DFT results

With DFT-r2SCAN, we obtain for ordered Hf₀.₅Zr₀.₅Au₂ in P4/mmm, No. 123 a field gradient's asymmetry (Hf) of 0.00 and a field gradient's asymmetry (Zr) of 0.00. With DFT-r2SCAN, we obtain for Y2Au2GeSi in P-6m2 a field gradient's asymmetry (Si) of 0.00. Calculations on ordered Ba₀.₃₇₅Sr₀.₃₇₅Ca₀.₂₅ in Immm, No. 71 with DFT-r2SCAN yield a field gradient's asymmetry (Ca) of 0.39. With DFT-r2SCAN, we obtain for HfIr₅Sc₄ in P4/mmm, No. 123 a field gradient's asymmetry (Hf) of 0.00. With DFT-r2SCAN, we obtain for HfNi3Pt4 in I4/mmm a field gradient's asymmetry (Hf) of 0.00. With DFT-r2SCAN, we obtain for AuHfPt₂ in P4/mmm, No. 123 a field gradient's asymmetry (Hf) of 0.00. Calculations on AgBa₂Sr in P4mm, No. 99 with DFT-r2SCAN yield a field gradient's asymmetry (Sr) of 0.00 and a field gradient's asymmetry (Ag) of 0.00. With r²SCAN+rVV10, we obtain for Bi₄N₃PSr₁₂ in Im3̄m, No. 229 a field gradient's asymmetry (N) of 0.00, a quadrupole coupling size (N) of 0.872 MHz and a highest NQR line (N) of 0.654 MHz. With DFT-r2SCAN, we obtain for AuC₂SV₄ in P6̄m2, No. 187 a field gradient's asymmetry (C) of 0.00, a field gradient Vzz (S) of 2.37 ×10²¹ V/m², a field gradient's asymmetry (S) of 0.00, a quadrupole coupling size (S) of 3.97 MHz and a highest NQR line (S) of 1.99 MHz. With DFT-r2SCAN, we obtain for PtRhSb₂ in P3̄m1, No. 164 a field gradient's asymmetry (Rh) of 0.00, a field gradient Vzz (Sb) of 7.23 ×10²¹ V/m², a field gradient's asymmetry (Sb) of 0.00, a quadrupole coupling size (Sb) of 94.9 MHz and a highest NQR line (Sb) of 28.5 MHz. With DFT-r2SCAN, we obtain for AlGe₂La₅ in I4/mcm, No. 140 a field gradient's asymmetry (Al) of 0.00, a field gradient Vzz (Ge) of 9.40 ×10²¹ V/m², a field gradient's asymmetry (Ge) of 0.24, a quadrupole coupling size (Ge) of 44.5 MHz and a highest NQR line (Ge) of 7.39 MHz. With DFT-r2SCAN, we obtain for Bi₂Mg₆Pt in P6̄2m, No. 189 a field gradient's asymmetry (Bi) of 0.00. With DFT-r2SCAN, we obtain for FeMnTi₂ in P4/mmm, No. 123 a field gradient's asymmetry (Fe) of 0.00. With DFT-r2SCAN, we obtain for CuLiNp₂O₂Se₂ in P4̄m2, No. 115 a field gradient's asymmetry (Se) of 0.87. With r²SCAN+U, we obtain for Ba₂Co₄La₂O₁₁ in P2/m, No. 10 a field gradient's asymmetry (Ba) of 0.69 and a field gradient's asymmetry (La) of 0.71. With DFT-r2SCAN, we obtain for RbK2Gd(PO4)2 in P-3m1 a field gradient's asymmetry (Gd) of 0.00, a quadrupole coupling size (Gd) of 75.5 MHz, a highest NQR line (Gd) of 37.8 MHz, a field gradient Vzz (P) of -3.12 ×10²¹ V/m² and a field gradient's asymmetry (P) of 0.00.